compound & space group & theory & result \\
\hline
HgCd$_{3}$Te$_{4}$ & P$\bar{4}$3m & first-order quasi-harmonic phonons in HSE06 (with r2SCAN's k-mesh correction) & mean linear thermal expansivity α$_{V}$/3 at 300 K from HSE06 7.3 ppm/°C; mean linear thermal expansion coefficient from 300 to 1000 K calculated with HSE06 7.5 ppm/°C; mode-averaged Gruneisen parameter ⟨γ⟩ from HSE06 at T = 300 K 0.75; thermal pressure coefficient γ$_{V}$ at 300 K calculated with HSE06 0.86 MPa/K; Reuss bound on the bulk modulus at 300 K calculated with the HSE06 hybrid functional 38.7 GPa; isobaric molar heat capacity at 300 K using the HSE06 hybrid functional 196.0 J/(mol K) \\
Ag$_{2}$In$_{2}$Se$_{3}$S & C2 & r2SCAN+rVV10 & vibrational contribution to the entropy at 50 K 74.4 J/(mol K); vibrational contribution to the entropy at 100 K 154.4 J/(mol K); vibrational contribution to the entropy at 200 K 268.0 J/(mol K); vibrational contribution to the entropy at 298 K 342.4 J/(mol K); vibrational contribution to the entropy at 600 K 478.4 J/(mol K); vibrational contribution to the entropy at 1000 K 579.2 J/(mol K) \\